{"formula": "CdZn3O4", "sg": "C2/m", "xc": "LDA", "volume of the conventional unit cell [Å³]": 162.1, "number of formula units Z": 2}
{"formula": "Fe1 O3 Tl1", "sg": "No. 62", "xc": "r2SCAN+U", "volume of the conventional unit cell [Å³]": 228.8, "number of formula units Z": 4, "volume per atom [Å³]": 11.44}
{"formula": "Ge2 La1 Ni2 Ti1", "sg": "No. 164", "xc": "r2SCAN", "volume of the conventional unit cell [Å³]": 103.9, "number of formula units Z": 1}
{"formula": "As1 C2 In1 Ti4", "sg": "No. 187", "xc": "HSE12s", "volume of the conventional unit cell [Å³]": 111.2, "number of atoms in the cell": 8, "volume per atom [Å³]": 13.90}
{"formula": "V4GaGeC2", "sg": "P-6m2", "xc": "r2SCAN", "volume of the conventional unit cell [Å³]": 94.21, "number of formula units Z": 1}
{"formula": "Cu1 Ge16 Hf15", "sg": "No. 8", "xc": "PBEsol", "volume of the conventional unit cell (64 atoms) [Å³]": 1140, "volume per atom [Å³]": 17.82}
{"formula": "Ru5 Si3", "sg": "No. 55", "xc": "LDA", "volume of the conventional unit cell [Å³]": 201.5, "number of formula units Z": 2}
{"formula": "Hg2 Pb1 S6 Sn3", "sg": "No. 162", "xc": "HSE06", "volume of the conventional unit cell (12 atoms) [Å³]": 292.8, "volume per atom [Å³]": 24.40}